| Compound | Symmetry | Case | Theory | Compression modulus [GPa] | experiment |
|---|---|---|---|---|---|
| Al2MgB28 | No. 8 | - | r2SCAN meta-GGA | 188 | - |
| Au | No. 225 | at the r²SCAN equilibrium geometry | RPA | 170 | bulk modulus 172 GPa |
| CuBiOTe | No. 129 | - | DFT (PBEsol) | 78 | - |
| CoMoTaTi | No. 216 | - | r2SCAN meta-GGA | 197 | - |
| Au3Sc2 | No. 139 | - | r2SCAN meta-GGA | 123 | - |
| Ta3Hf2Si4 | No. 14 | - | r2SCAN meta-GGA | 195 | - |
| RuLa2Se | No. 166 | - | DFT (PBEsol) | 72 | - |
| V3PaO6 | No. 146 | - | r2SCAN+rVV10 | 171 | - |
| ScSb2Se4Br | No. 12 | - | SevenNet-l3i5 (machine-learned potential) | 21 | - |
| NiGeB2O6 | No. 148 | - | r2SCAN meta-GGA | 195 | - |
| LaRuPF | P4/nmm | - | r2SCAN meta-GGA | 131 | - |
| C10H14B2Cl4N2O4Pt | P-1 | - | r2SCAN+rVV10 | 17 | - |
| BaC2 | No. 15 | - | PET-OMat-S (machine-learned potential) | 39 | - |
| AuLaN | No. 139 | - | r2SCAN meta-GGA | 92 | - |
| Pd2P | No. 205 | - | r2SCAN meta-GGA | 148 | - |
| Rb2GeF6 | P63mc | - | r2SCAN meta-GGA | 25 | - |
| Zn2AgPd2Ca | No. 164 | - | HSE06 hybrid DFT | 67 | - |
| LaScSi | I4/mmm | - | PET-OMAD-S (machine-learned potential) | 69 | - |
| La2SiO | No. 129 | - | r2SCAN meta-GGA | 75 | - |
| Zn9Hf2Sc | No. 166 | - | r2SCAN meta-GGA | 110 | - |
| InScLi2S4 | No. 17 | - | MACE-MPA-0 (machine-learned potential) | 35 | - |
| GaPdLi2 | No. 216 | - | r2SCAN meta-GGA | 75 | - |
| Ni6VTa | No. 11 | superlattice, 2/2 stacking | PET-OMat-S (machine-learned potential) | 214 | - |
| Pd2La2Sr | No. 127 | - | r2SCAN meta-GGA | 50 | - |
| GeS2 | No. 137 | - | r2SCAN+rVV10 | 35 | GeS2 (amorphous): bulk modulus 13.5 GPa |
| AlB3C3 | No. 62 | - | r2SCAN meta-GGA | 178 | - |
| CuCaP2 | No. 63 | - | r2SCAN meta-GGA | 86 | - |
| AuLaTe2 | No. 57 | - | r2SCAN+rVV10 | 49 | - |
| alpha-AlTi3C2 | - | - | r2SCAN, Reuss's bound at 300 K | 161 | bulk modulus 165 GPa (sound velocities) |
| Y4Ca3S8 | No. 12 | - | r2SCAN meta-GGA | 68 | - |
| Pt2Sr6N | No. 14 | - | r2SCAN meta-GGA | 32 | - |
| zinc-blende CdS | - | - | AFQMC | 64 | CdS (P63mc): bulk modulus 64.3 GPa |